Ni2Pt2Cu (Immm) by r2SCAN → modulus of rigidity 78.5 GPa, Young's modulus E 211 GPa, Poisson's ratio (μ) 0.34, density ρ 14.8 g cm⁻³, bulk modulus B 219 GPa, universal anisotropy index A^U 1.0
tungsten bronze K₂LaNb₅O₁₅ by r2SCAN → modulus of rigidity 90.9 GPa, Young's modulus E 231 GPa, Poisson's ratio (μ) 0.27, density ρ 4.90 g cm⁻³, bulk modulus B 167 GPa, universal anisotropy index A^U 0.39
orthorhombic CdZnAs₂ (No. 29) by r2SCAN+rVV10 → modulus of rigidity 28 GPa, Young's modulus E 73 GPa
orthorhombic Ca₂LaCu₂Zn₂Si₄ (No. 71) by r2SCAN → modulus of rigidity 51.9 GPa, Young's modulus E 128 GPa, Poisson's ratio (μ) 0.23, density ρ 4.61 g cm⁻³, bulk modulus B 79.6 GPa, universal anisotropy index A^U 0.14
orthorhombic Ru₃IrO₈ (No. 71) by r2SCAN → modulus of rigidity 108 GPa, Young's modulus E 285 GPa
orthorhombic MgCd₂Se₃ (No. 36) by r2SCAN+rVV10 → modulus of rigidity 15 GPa, Young's modulus E 41 GPa
triclinic C₉H₇NaO₇ (No. 2) by r2SCAN+rVV10 → modulus of rigidity 11.5 GPa, Young's modulus E 30.1 GPa, Poisson's ratio (μ) 0.31, density ρ 1.81 g cm⁻³, bulk modulus B 20.9 GPa, universal anisotropy index A^U 5.3
monoclinic Sr₄Mn₂O₇ (No. 14) by r2SCAN+U → modulus of rigidity 63.9 GPa, Young's modulus E 160 GPa, Poisson's ratio (μ) 0.25, density ρ 5.16 g cm⁻³, bulk modulus B 105 GPa, universal anisotropy index A^U 0.11
monoclinic CdZn₂PBr₃ (No. 6) by r2SCAN+rVV10 → modulus of rigidity 12.0 GPa, Young's modulus E 31.7 GPa, Poisson's ratio (μ) 0.32, density ρ 4.52 g cm⁻³, bulk modulus B 28.3 GPa, universal anisotropy index A^U 1.8
monoclinic Na₂Ca₄Ni₃ScO₁₂ (No. 5) by r2SCAN → modulus of rigidity 69 GPa, Young's modulus E 174 GPa
monoclinic Ca₂Au₂ZnIn₃ (No. 8) by r2SCAN → modulus of rigidity 33.1 GPa, Young's modulus E 85.1 GPa, Poisson's ratio (μ) 0.29, density ρ 8.13 g cm⁻³, bulk modulus B 66.2 GPa, universal anisotropy index A^U 0.44
Ba3CaZn2 (P4mm) by r2SCAN → modulus of rigidity 10.2 GPa, Young's modulus E 25.3 GPa, Poisson's ratio (μ) 0.24, density ρ 4.02 g cm⁻³, bulk modulus B 16.0 GPa, universal anisotropy index A^U 0.21
triclinic C₁₁H₁₃ClN₂O (No. 2) by r2SCAN+rVV10 → modulus of rigidity 3.9 GPa, Young's modulus E 10.7 GPa, Poisson's ratio (μ) 0.38, density ρ 1.43 g cm⁻³, bulk modulus B 13.6 GPa, universal anisotropy index A^U 5.4
tetragonal MgZr₂Pt₂ (No. 127) by r2SCAN → modulus of rigidity 48.2 GPa, Young's modulus E 130 GPa, Poisson's ratio (μ) 0.35, density ρ 10.2 g cm⁻³, bulk modulus B 145 GPa, universal anisotropy index A^U 0.49
tetragonal Mo₃Si₄ (No. 139) by r2SCAN → modulus of rigidity 79 GPa, Young's modulus E 213 GPa
tetragonal TaNi₄Al₅ (No. 123) by r2SCAN → modulus of rigidity 93.5 GPa, Young's modulus E 238 GPa, Poisson's ratio (μ) 0.27, density ρ 7.22 g cm⁻³, bulk modulus B 176 GPa, universal anisotropy index A^U 0.68
orthorhombic AgCrSnS₄ (No. 74) by r2SCAN → modulus of rigidity 31.0 GPa, Young's modulus E 82.2 GPa, Poisson's ratio (μ) 0.33, density ρ 4.69 g cm⁻³, bulk modulus B 78.4 GPa, universal anisotropy index A^U 0.57 [expt.: AgCrSnS4 (cubic, Fd-3m): density = 4.61 g/cm³ (polycrystal, directly measured, below X-ray density)]
monoclinic AcVO₄ (No. 14) by r2SCAN+rVV10 → modulus of rigidity 43 GPa, Young's modulus E 112 GPa
triclinic K₂Cu₃Ge₅O₁₄ (No. 2) by r2SCAN → modulus of rigidity 33.5 GPa, Young's modulus E 84.8 GPa, Poisson's ratio (μ) 0.26, density ρ 4.36 g cm⁻³, bulk modulus B 54.3 GPa, universal anisotropy index A^U 1.5
Ag2ZnIn (P4/mmm) by r2SCAN → modulus of rigidity 18.3 GPa, Young's modulus E 51.1 GPa, Poisson's ratio (μ) 0.40, density ρ 9.22 g cm⁻³, bulk modulus B 81.3 GPa, universal anisotropy index A^U 4.9
cubic Y₂Ni₂O₇ (No. 227) by r2SCAN+U → modulus of rigidity 117 GPa, Young's modulus E 295 GPa
triclinic BiZrO₄ (No. 2) by r2SCAN → modulus of rigidity 43 GPa, Young's modulus E 114 GPa
Mn3Co4Sb (I4/mmm) by r2SCAN → modulus of rigidity 109 GPa, Young's modulus E 276 GPa, Poisson's ratio (μ) 0.26, density ρ 8.75 g cm⁻³, bulk modulus B 192 GPa, universal anisotropy index A^U 0.58
trigonal SnSb₂Te₃ (No. 156) by r2SCAN+rVV10 → modulus of rigidity 24 GPa, Young's modulus E 60 GPa
ZrCuSn (Pnma) by r2SCAN → modulus of rigidity 56.6 GPa, Young's modulus E 147 GPa, Poisson's ratio (μ) 0.30, density ρ 8.12 g cm⁻³, bulk modulus B 121 GPa, universal anisotropy index A^U 0.76
monoclinic Am₂O₂I (No. 12) by r2SCAN → modulus of rigidity 22.9 GPa, Young's modulus E 59.8 GPa, Poisson's ratio (μ) 0.30, density ρ 9.50 g cm⁻³, bulk modulus B 48.6 GPa, universal anisotropy index A^U 0.48
hexagonal Zr₃Ni₂PtZn₃ (No. 189) by r2SCAN → modulus of rigidity 50.8 GPa, Young's modulus E 137 GPa, Poisson's ratio (μ) 0.35, density ρ 8.96 g cm⁻³, bulk modulus B 147 GPa, universal anisotropy index A^U 0.87
monoclinic In₂SbP (No. 8) by r2SCAN+rVV10 → modulus of rigidity 27.2 GPa, Young's modulus E 70.3 GPa, Poisson's ratio (μ) 0.29, density ρ 5.34 g cm⁻³, bulk modulus B 56.3 GPa, universal anisotropy index A^U 0.64
Cs4Cd6S9 (P1) by r2SCAN → modulus of rigidity 9 GPa, Young's modulus E 24 GPa
cubic SrCaAuSb (No. 216) by r2SCAN+rVV10 → modulus of rigidity 24.6 GPa, Young's modulus E 62.8 GPa, Poisson's ratio (μ) 0.28, density ρ 6.63 g cm⁻³, bulk modulus B 46.8 GPa, universal anisotropy index A^U 0.71
triclinic PtAl₇F₂₄ (No. 2) by r2SCAN → modulus of rigidity 59 GPa, Young's modulus E 144 GPa
mu-Nb₆Co₇ (No. 166) by r2SCAN → modulus of rigidity 80 GPa, Young's modulus E 211 GPa